DFT results

monoclinic Rb₂TlTeSe (space group P2₁/m, No. 11) | r2SCAN+rVV10 | energy above hull 21 meV/atom | cohesive energy 2.78 eV/atom | states at Fermi level 0.12 per eV per atom | unenhanced Sommerfeld coefficient 1.45 mJ/(mol K²) | density 5.05 g/cm³ | formation energy with spin-orbit coupling -0.933 eV/atom
amorphous Al40Si30Y30 oxynitride with 12% N | r2SCAN+rVV10 (remark: a learned potential made the glass) | vibrational entropy at 300 K 1.89 k_B per atom | zero-point energy 87.2 meV/atom
monoclinic ScZr₄Zn (space group C2/c, No. 15) | r2SCAN | energy above hull 107 meV/atom | cohesive energy 4.74 eV/atom | states at Fermi level 1.00 per eV per atom | unenhanced Sommerfeld coefficient 14.10 mJ/(mol K²) | density 6.05 g/cm³
rhombohedral Sr₂Ca₂Ag₁₅ (space group R-3m, No. 166) | r2SCAN | energy above hull 56 meV/atom | cohesive energy 2.83 eV/atom | states at Fermi level 0.38 per eV per atom | unenhanced Sommerfeld coefficient 16.9 mJ/(mol K²) | density 7.75 g/cm³
Ba3Nb2O7 (space group Cmmm) | r2SCAN+rVV10 | energy above hull 80 meV/atom | cohesive energy 6.41 eV/atom | states at Fermi level 0.24 per eV per atom | unenhanced Sommerfeld coefficient 6.7 mJ/(mol K²) | density 6.52 g/cm³
hexagonal Hf₃CoIrCuAl₃ (space group P-6, No. 174) | r2SCAN | energy above hull 3 meV/atom | cohesive energy 5.73 eV/atom | states at Fermi level 0.21 per eV per atom | unenhanced Sommerfeld coefficient 4.50 mJ/(mol K²) | density 10.66 g/cm³ | formation energy with spin-orbit coupling -0.669 eV/atom
orthorhombic Y₃Co₂Ga₃ (space group Cmcm, No. 63) | r2SCAN | energy above hull 63 meV/atom | cohesive energy 4.30 eV/atom | states at Fermi level 0.53 per eV per atom | unenhanced Sommerfeld coefficient 10.00 mJ/(mol K²) | density 6.28 g/cm³
Si₀.₅₁Ta₀.₃₁Hf₀.₁₈O₂.₁₅₅ glass | r2SCAN+rVV10 (remark: a learned potential made the glass) | vibrational entropy at 300 K 2.14 k_B per atom | zero-point energy 86.8 meV/atom
orthorhombic CrI₂F₂ (space group Cmmm, No. 65) | r2SCAN+U+rVV10 | energy above hull 124 meV/atom | states at Fermi level 0.19 per eV per atom | unenhanced Sommerfeld coefficient 2.30 mJ/(mol K²) | density 4.85 g/cm³ | formation energy with spin-orbit coupling -1.648 eV/atom
tetragonal BaLa₂ZnS₅ (space group I4/mcm, No. 140) | r2SCAN | isochoric heat capacity (50 K) 75.6 J/(mol K) | isochoric heat capacity (100 K) 146.7 J/(mol K) | isochoric heat capacity (200 K) 196.2 J/(mol K) | isochoric heat capacity (298 K) 210.6 J/(mol K) | isochoric heat capacity (600 K) 220.5 J/(mol K) | isochoric heat capacity (1000 K) 223.2 J/(mol K)
tetragonal CaZrFe₄Si₄ (space group P4/mmm, No. 123) | r2SCAN | energy above hull 32 meV/atom | cohesive energy 4.95 eV/atom | states at Fermi level 0.44 per eV per atom | unenhanced Sommerfeld coefficient 10.3 mJ/(mol K²) | density 5.17 g/cm³
monoclinic Ba₂Bi₂O₂Te₃ (space group C2/m, No. 12) | r2SCAN+rVV10 | vibrational entropy (50 K) 74.7 J/(mol K) | vibrational entropy (100 K) 171.0 J/(mol K) | vibrational entropy (200 K) 297.9 J/(mol K) | vibrational entropy (298 K) 380.7 J/(mol K) | vibrational entropy (600 K) 531.9 J/(mol K) | vibrational entropy (1000 K) 645.3 J/(mol K)
monoclinic NiGe₂ (space group C2/m, No. 12) | PBEsol+DMFT | electronic heat capacity coefficient γ 2.493 mJ/(mol K²)
tetragonal Ag₂AuSn (space group I-4m2, No. 119) | r2SCAN | energy above hull 57 meV/atom | cohesive energy 3.12 eV/atom | states at Fermi level 0.20 per eV per atom | unenhanced Sommerfeld coefficient 1.92 mJ/(mol K²) | density 11.65 g/cm³ | formation energy with spin-orbit coupling -0.009 eV/atom
tetragonal Pt₂RhSb (space group P4/mmm, No. 123) | r2SCAN | energy above hull 63 meV/atom | cohesive energy 5.05 eV/atom | states at Fermi level 0.49 per eV per atom | unenhanced Sommerfeld coefficient 4.64 mJ/(mol K²) | density 15.9 g/cm³ | formation energy with spin-orbit coupling -0.190 eV/atom
(001)-oriented tetragonal Ru₂CoAl₂ surface (space group I4/mmm, No. 139), t_film = 14.0 Å | PBEsol+DMFT | electronic heat capacity coefficient γ 54.05 mJ/(mol K²)